Calculated properties

ordered Ge₀.₀₆₂₅Si₀.₉₃₇₅ [P1], phosphorus dopant on a silicon site (PSi) / derived from HSE06, and from a hydrogen-like model (on r²SCAN's band mass), and from the study of a defect (r²SCAN, against HSE06's band edges) / formation energy of the ionized donor at the CBM: 0.83 eV
LiCu₄Cd₁₀Ga₅S₂₀ [P2], indium dopant on a cadmium site (InCd) / derived from HSE06, and from a hydrogen-like model (on r²SCAN's band mass), and from the study of a defect (r²SCAN, against HSE06's band edges) / formation energy of the ionized donor at the CBM: 0.75 eV